Computed values

| crystal | symmetry | functional | volume of the unit cell (hexagonal axes, Z = 6) [Å³] | volume per atom [Å³] |
|---|---|---|---|---|
| LiCuTe | R-3m, no. 166 | r²SCAN+D4 | 362.2 | 20.12 |